First-principles data

| Formula | Symmetry | Functional | Remark | Result |
|---|---|---|---|---|
| Pd2InF7 | #10 | r²SCAN | - | total spin moment 0.00 μB/formula unit |
| Rb2ZnSiO4 | #82 | r2SCAN+rVV10 | - | magnetic moment 0.00 μB/formula unit |
| Ba2AuO4 | #139 | r²SCAN | - | total spin moment per formula unit 0.00 μB |
| Ag3Ni2RhO6 | #12 | r2SCAN+U | - | net magnetic moment per formula unit 2.00 μB |
| Ca3InP3 | #62 | r²SCAN | - | net moment 0.00 μB per formula unit |
| SrPbLuTaO6 | #4 | r²SCAN | - | magnetic moment per formula unit 0.00 μB |
| CoSeS | Pmn21 | r²SCAN | - | total spin moment 1.00 μB per formula unit |
| rock-salt tin selenide | #225 | PBE | - | net moment per formula unit 0.00 μB |
| calcium titanate | #148 | r²SCAN | - | net magnetic moment 0.00 μB/formula unit |
| TaMoCo3Al3 | #25 | PBEsol | another spin order may be lower | magnetic moment per formula unit 1.55 μB |
| TaW2MoN6 | #63 | PBEsol | - | net moment 0.00 μB/formula unit |
| huntite-type gadolinium gallium borate | - | r²SCAN | - | net moment 7.0 μB per formula unit |